DFT results

With SevenNet-l3i5 (machine-learned potential), we obtain for CaInSbSe (space group No. 160) a lowest optical-branch frequency at the BZ center (negative for an imaginary mode) of 30.49 1/cm.

With DFT-PBEsol, we obtain for MnCo3Al2 (space group No. 123) an orbital magnetic moment μL of the most magnetic species of 0.012 μB, a Voigt-Reuss-Hill Poisson ratio ν_VRH of 0.260, a longitudinal wave speed cL in a polycrystal of 7.107 km/s, a S-wave velocity of the polycrystalline material of 4.048 km/s and a Debye characteristic temperature from elastic data of 598.5 K.